r²SCAN+rVV10 gives amorphous 83.7SiO$_2$·10.5Y$_2$O$_3$·5.8Al$_2$O$_3$ (remark: a learned potential made the glass) a vibrational entropy at room temperature of 1.84 k_B per atom and a vibrational zero-point energy of 96.3 meV atom⁻¹.

r²SCAN+rVV10 gives amorphous Ge$_{11}$Te$_{23}$Se$_{66}$ (remark: a learned potential made the glass) a vibrational entropy at room temperature of 5.39 k_B per atom and a vibrational zero-point energy of 23.6 meV atom⁻¹.

r²SCAN+rVV10 predicts that amorphous Si$_{25}$Te$_{40}$Se$_{35}$ (remark: a learned potential made the glass) has a vibrational entropy at room temperature of 4.86 k_B per atom and a vibrational zero-point energy of 31.9 meV atom⁻¹.

r²SCAN+rVV10 gives amorphous Al61Mg31Si8 oxide (remark: a learned potential made the glass) a vibrational entropy at room temperature of 1.68 k_B per atom and a vibrational zero-point energy of 87.8 meV atom⁻¹.

r²SCAN+rVV10 predicts that amorphous Si$_{0.5}$Ca$_{0.29}$B$_{0.21}$O$_{1.311}$N$_{0.196}$ (remark: a learned potential made the glass) has a vibrational entropy at room temperature of 1.82 k_B per atom and a vibrational zero-point energy of 99.6 meV atom⁻¹.

r²SCAN+rVV10 gives amorphous 47.1SrO·17.6Al$_2$O$_3$·35.3SiO$_2$ (remark: a learned potential made the glass) a vibrational entropy at room temperature of 2.26 k_B per atom and a vibrational zero-point energy of 81.1 meV atom⁻¹.

r²SCAN+rVV10 predicts that amorphous Si$_{0.51}$Ca$_{0.49}$O$_{0.989}$N$_{0.347}$ (remark: a learned potential made the glass) has a vibrational entropy at room temperature of 2.00 k_B per atom and a vibrational zero-point energy of 85.9 meV atom⁻¹.

r²SCAN+rVV10 gives amorphous 60SiO$_2$·40BaO (remark: a learned potential made the glass) a vibrational entropy at room temperature of 2.44 k_B per atom and a vibrational zero-point energy of 83.7 meV atom⁻¹.

r²SCAN+rVV10 gives amorphous 68.1In$_2$O$_3$·31.9MgO (remark: a learned potential made the glass) a vibrational entropy at room temperature of 2.60 k_B per atom and a vibrational zero-point energy of 61.3 meV atom⁻¹.

r²SCAN+rVV10 gives amorphous Ga$_6$As$_{36}$Te$_{58}$ (remark: a learned potential made the glass) a vibrational entropy at room temperature of 5.57 k_B per atom and a vibrational zero-point energy of 21.2 meV atom⁻¹.

r²SCAN+rVV10 gives amorphous Si68N24O8 at 2.502 g/cm³ (remark: a learned potential made the glass) a vibrational entropy at room temperature of 1.89 k_B per atom and a vibrational zero-point energy of 82.5 meV atom⁻¹.

r²SCAN+rVV10 predicts that amorphous As$_5$Te$_{32}$Se$_{63}$ (remark: a learned potential made the glass) has a vibrational entropy at room temperature of 5.65 k_B per atom and a vibrational zero-point energy of 21.2 meV atom⁻¹.

r²SCAN+rVV10 predicts that amorphous Hf$_{0.74}$Y$_{0.15}$Si$_{0.11}$O$_{1.4}$N$_{0.35}$ (remark: a learned potential made the glass) has a vibrational entropy at room temperature of 2.41 k_B per atom and a vibrational zero-point energy of 70.6 meV atom⁻¹.

r²SCAN+rVV10 gives amorphous 69.1SiO$_2$·23.5B$_2$O$_3$·7.4CaO (remark: a learned potential made the glass; the cells have voids) a vibrational entropy at room temperature of 1.70 k_B per atom and a vibrational zero-point energy of 112 meV atom⁻¹.

r²SCAN+rVV10 predicts that amorphous 70.1ZnO·20.1In$_2$O$_3$·9.7Al$_2$O$_3$ (remark: a learned potential made the glass) has a vibrational entropy at room temperature of 2.62 k_B per atom and a vibrational zero-point energy of 63.5 meV atom⁻¹.

r²SCAN+rVV10 gives amorphous Si$_{0.72}$Y$_{0.28}$O$_{0.572}$N$_{0.858}$ (remark: a learned potential made the glass) a vibrational entropy at room temperature of 1.70 k_B per atom and a vibrational zero-point energy of 96.5 meV atom⁻¹.